Computed values

As measured, undoped MgO (rock-salt, Fm-3m) has a band gap of 7.8 eV (approximate). Within HSEsol, a niobium dopant on a magnesium site (NbMg) in rock-salt magnesium oxide (12.5% Nb substitution) is found to have a calculated largest eigenvalue gap in the neighborhood of the Fermi level of 4.019 eV, a calculated E_LUMO − E_HOMO of 1.221 eV, a total spin magnetic moment of the cell of 3 μB and a maximum atom-resolved spin moment of 1.675 μB.